Calculations on Cu2MnTiS4 in I-42m with r2SCAN yield a compression modulus of 78 GPa.
With r2SCAN, we obtain for La5Sc in Cmmm an intraband plasma frequency of 3.02 eV, a r.m.s. Fermi speed of 3.32 ×10⁵ m/s, a λ × ρ0 of 19.0 ×10⁻¹⁶ Ω m², a min. plasma freq. of 2.56 eV, a highest plasma frequency ωp in any direction of 3.30 eV and a ρλ product along the best axis of 16.0 ×10⁻¹⁶ Ω m².
Calculations on Ti6Sn2N in P-3m1 with r2SCAN yield a relative change in magnetic moment per unit volumetric strain, (dM/M)/(dV/V) of 4.76 and a K of 131 GPa.
Calculations on Ba3GeS5 in Pnma (300 K) with r²SCAN+rVV10 yield a lattice thermal conductivity (kL) of 0.89 W/m·K, a lattice thermal conductivity κl in the absence of isotopic disorder of 0.91 W/m·K, a lattice thermal conductivity at a crystallite size of 100 nm of 0.71 W/m·K, a lattice thermal diffusivity (D_lat) of 0.64 mm²/s, a volumetric heat capacity at constant volume of 1.40 MJ/(m³ K) and a Cv-weighted anharmonic phonon linewidth as % of frequency of 3.8.
With r²SCAN+rVV10, we obtain for Tl3Nd2TbTe6 in C2/m an average Bader charge of Tl of 0.50 e, an average Bader charge of Nd of 1.75 e, an average Bader charge of Tb of 1.76 e and an average Bader charge of Te of -1.12 e.
Calculations on CaY2VO6 in P1 with r²SCAN+U yield a net magnetic moment μ of 0.10 Bohr magnetons per atom.
Calculations on Ta2RuB2 in P4/mnc with r2SCAN yield a minimum B–B interatomic distance of 1.88 Å, a nearest-neighbour bond length d(Ru–B) of 2.38 Å and a nearest-neighbour bond length d(Ta–B) of 2.40 Å.
Calculations on beta-Cr2N in P-31m with PET-OMat-S (machine-learned potential) yield a formation energy from the elements of -0.44 eV/atom. Measurements on Cr2N (P-31m) find a formation enthalpy of -26.3 kcal/mol, or -0.38 eV/atom (298 K).
Calculations on SrNb4O6 in P4/mmm with r2SCAN yield an intraband plasma frequency of 3.34 eV, a r.m.s. Fermi speed of 5.15 ×10⁵ m/s, a λ × ρ0 of 23.4 ×10⁻¹⁶ Ω m², a min. plasma freq. of 3.08 eV, a highest plasma frequency ωp in any direction of 3.46 eV and a ρλ product along the best axis of 23.0 ×10⁻¹⁶ Ω m².
With HSE06, we obtain for Y4Ti2Nb2O15 in Imm2 a calculated band gap of 4.23 eV.
With PET-OMAD-S (machine-learned potential), we obtain for Hf2Nb3Te4 in Cm ([001]–[010] shear strain: +2.4%) a total energy per atom referenced to zero strain of 2.397 meV atom⁻¹ and a shearing stress (τ) of 1.438 GPa.
With HSE06, we obtain for CaAu2GaAl in I-4m2 (fixed CaZn2GaAl cell) a density of electronic states g(E) within roughly 0.2 eV on either side of the Fermi level of 0.421 states/eV per atom.
Calculations on YAlC in Cmcm with PBEsol yield a formation energy from the elements of -0.45 eV/atom.
Calculations on Hf4ZnAlO2 in P-6m2 with HISS+SOC yield a calculated band gap of 0.00 eV.
With r²SCAN+rVV10, we obtain for La6Ge2BiSe3 in C2/m an intraband plasma frequency of 2.63 eV, a r.m.s. Fermi speed of 5.84 ×10⁵ m/s, a λ × ρ0 of 42.1 ×10⁻¹⁶ Ω m², a min. plasma freq. of 2.50 eV, a highest plasma frequency ωp in any direction of 2.76 eV and a ρλ product along the best axis of 38.0 ×10⁻¹⁶ Ω m².
With r²SCAN shifted to the HSE06 gap + SOC, we obtain for K3AtBr2 in P-3m1 a long-wavelength limit of the optical refractive index n∞ of 1.71, an ε∞ of 2.93, a 589 nm refractive index of 1.75, a birefringence in the long-wavelength limit of 0.002, a birefringence Δn at 589 nm of 0.001 and an Abbe no. of 22.
Calculations on the (010) face of MgCrO4 in C2/m (terminated by 2 O (out of 6 O) over Mg, Cr, 4 O (out of 6 O) and Mg2Cr2O4, from the bulk band edges) with r2SCAN yield a VBM depth below vacuum of 7.47 eV.
With r2SCAN, we obtain for CuCoCr2Te6 in P3m1 a volume of 25.0 Å3/atom.
Calculations on Sc3Cu2Au in P4/mmm with r2SCAN yield an average Bader charge of Sc of 1.55 e, an average Bader charge of Cu of -1.47 e and an average Bader charge of Au of -1.69 e.
With r2SCAN, we obtain for BaSrSi2 in Amm2 a density of electronic states at εF of 0.27 per eV per atom.
Calculations on MnTaWO6 in P4_2nm with r²SCAN+U yield a net magnetic moment μ of 0.00 Bohr magnetons per atom.
Calculations on Tb(SO4)(OH) in P2_1/c with r2SCAN yield a Pugh ratio (K/G) of 1.72, a longitudinal sound velocity vL of 4.99 km/s, a shear-wave speed cs of 2.86 km/s, an average speed of sound of 3.17 km/s, a Debye temperature of 423 K and a minimum lattice thermal conductivity of 1.2 W/m·K.
Calculations on Ag3Ga in Pm-3m (biaxially strained by -0.8% in the (111) plane) with PET-OMat-S (machine-learned potential) yield a lowest optical phonon frequency at Γ (imaginary shown as negative) of 80.63 cm⁻¹.
Calculations on the rhombohedral germanium telluride (11-20)/trigonal BaMg2P2 (10-11) interface with r²SCAN+rVV10 with HSE06 band edges yield a band offset CBM(film) − CBM(substrate) of -0.47 eV.
With HSE06, we obtain for Nb4MoWC2N4 in Cm a polycrystalline P-wave velocity of 8.510 km/s, a shear sound speed (polycrystalline) of 5.125 km/s and a Debye temperature ΘD from the average sound velocity of 768.6 K.
Calculations on Mo2Co3Rh3 in Pm with r2SCAN yield a net magnetic moment μ of 0.00 Bohr magnetons per atom.
Calculations on Zr4TaAl3 in I4/mcm with r2SCAN yield a volume of 19.9 Å3/atom.
Calculations on Mg2Hf3N4 in R-3m with r2SCAN yield a ρ of 9.36 g cm⁻³, a formation energy ΔEcp relative to the most competing phases of 102 meV atom⁻¹, a crystal binding energy relative to isolated atoms of 6.15 eV/atom and a density of states at the Fermi level of 0.27 per eV per atom.
With r2SCAN, we obtain for CaYAl3O7 in Cmm2 (remark: signs depend on the cell's orientation) a SHG coefficient d32 of 0.32 pm/V, a SHG coefficient d31 of -0.23 pm/V and a SHG coefficient d33 of -0.08 pm/V.
With PET-OMat-S (machine-learned potential), we obtain for kesterite Ag2CdSnSe4 a volume of 29.0 Å3/atom.
Calculations on V_O⁰ in Ba2CuWO6 in I4/mmm (in the oxygen-rich limit) with r2SCAN yield a defect formation enthalpy ΔHf of 3.21 eV.
Calculations on N on O's site in La2Zn2O5 in Pnma (site 4c at 0.4 0.25 0.88) with r²SCAN with HSE06 band edges (remark: further charges may be stable) yield a luminescence band width at 300 K for capture of an electron by the defect with charge 0 of 0.53 eV.